Simulation summary

| formula | space group | theory | remark | result |
|---|---|---|---|---|
| MoRh2 | Pnma | r2SCAN | - | E$_{hull}$ 0.0 meV/atom; cohesion energy 5.76 eV per atom; DOS at E$_{F}$ 0.62 per eV per atom; Sommerfeld parameter γ from the bare DOS at E$_{F}$ 4.38 mJ/(mol K²); theoretical density 11.76 g/cm³ |
| Tm5Bi3 | Pnma | r2SCAN+rVV10 | 4f levels left out | E$_{hull}$ 0.0 meV/atom; DOS at E$_{F}$ 0.65 per eV per atom; Sommerfeld parameter γ from the bare DOS at E$_{F}$ 12.16 mJ/(mol K²); theoretical density 11.08 g/cm³; SOC-corrected formation energy -0.775 eV per atom |
| orthorhombic AgZr$_{2}$Sc | No. 51 | r2SCAN | - | E$_{hull}$ 44 meV/atom; cohesion energy 4.66 eV per atom; DOS at E$_{F}$ 0.78 per eV per atom; Sommerfeld parameter γ from the bare DOS at E$_{F}$ 7.36 mJ/(mol K²); theoretical density 6.38 g/cm³ |
| orthorhombic Ni$_{2}$Sc$_{2}$Si | No. 71 | r2SCAN | - | E$_{hull}$ 20 meV/atom; cohesion energy 5.12 eV per atom; DOS at E$_{F}$ 0.74 per eV per atom; Sommerfeld parameter γ from the bare DOS at E$_{F}$ 8.75 mJ/(mol K²); theoretical density 5.12 g/cm³ |
| hexagonal In$_{3}$PtCa$_{3}$Ge$_{2}$ | No. 189 | r2SCAN | - | E$_{hull}$ 0.0 meV/atom; cohesion energy 3.75 eV per atom; DOS at E$_{F}$ 0.25 per eV per atom; Sommerfeld parameter γ from the bare DOS at E$_{F}$ 5.31 mJ/(mol K²); theoretical density 6.49 g/cm³; SOC-corrected formation energy -0.764 eV per atom |
| monoclinic Sc$_{5}$YP$_{6}$ | No. 12 | r2SCAN | - | E$_{hull}$ 17 meV/atom; cohesion energy 5.42 eV per atom; DOS at E$_{F}$ 0.10 per eV per atom; Sommerfeld parameter γ from the bare DOS at E$_{F}$ 2.9 mJ/(mol K²); theoretical density 3.55 g/cm³ |
| cubic IrMgSb | No. 216 | r2SCAN | - | E$_{hull}$ 12 meV/atom; cohesion energy 4.24 eV per atom; DOS at E$_{F}$ 0.57 per eV per atom; Sommerfeld parameter γ from the bare DOS at E$_{F}$ 4.02 mJ/(mol K²); theoretical density 9.35 g/cm³; SOC-corrected formation energy -0.432 eV per atom |
| monoclinic CeNa$_{2}$RbBr$_{8}$ | No. 10 | r2SCAN+rVV10 | - | E$_{hull}$ 76 meV/atom; cohesion energy 3.22 eV per atom; DOS at E$_{F}$ 0.05 per eV per atom; Sommerfeld parameter γ from the bare DOS at E$_{F}$ 1.4 mJ/(mol K²); theoretical density 3.65 g/cm³ |